DFT results

| Crystal | Space group | System | Method | Remark | Result |
|---|---|---|---|---|---|
| ZnS0.4375Te0.5625/Zn0.8125Mg0.1875Se on GaAs(001) | - | - | HSE06 + spin-orbit coupling | - | electron barrier from the first layer into the second -0.310 eV; hole barrier from the first layer into the second 0.817 eV; calculated first layer's gap 1.982 eV; calculated second layer's gap 2.490 eV |
| full-Heusler Fe2NbAl | - | - | DFT (r2SCAN) | - | energy above hull 18 meV/atom; cohesive energy 5.06 eV/atom; density 7.58 g/cm³ |
| Ta5W2 | R-3m | (0001) surface, 19.5 Å film | hybrid DFT (HSE06) | - | density of states within about 0.2 eV of the Fermi level 0.837 states/eV per atom |
| Fe5Si3O12 | Cc | - | r2SCAN+U | - | electron mass (along b) 13 m_e; electron mass (at 9° from a) 16 m_e; electron mass (at 9° from the normal to the ab plane) 21 m_e |
| Pd2Zn3Al2 | C2/m | - | DFT (r2SCAN) | - | states at the Fermi level per eV per atom of its element (Pd 4d) 0.11; states at the Fermi level per eV per atom of its element (Zn 3d) 0.004; states at the Fermi level per eV per atom of its element (Al 3p) 0.21 |
| LiTiP2O7 | P21 | - | r2SCAN+U | - | mean Bader charge (Li) 0.92 e; mean Bader charge (Ti) 2.17 e; mean Bader charge (P) 3.89 e; mean Bader charge (O) -1.55 e |
| La2YCu2Ga2 | R-3m | - | DFT (r2SCAN) | - | field gradient Vzz (Cu) 5.32 ×10²¹ V/m²; field gradient's asymmetry (Cu) 0.00; quadrupole coupling size (Cu) 28.3 MHz; highest NQR line (Cu) 14.1 MHz; field gradient Vzz (Ga) 6.10 ×10²¹ V/m²; field gradient's asymmetry (Ga) 0.00 |
| V15Al | Pm-3m | neutral vanadium monovacancy (v_V) (site 3 of 4), Al-rich case, periodic cell with 32 atoms | DFT (LDA) | doubtful: it includes the strain energy of another functional's geometry | formation energy 3.27 eV |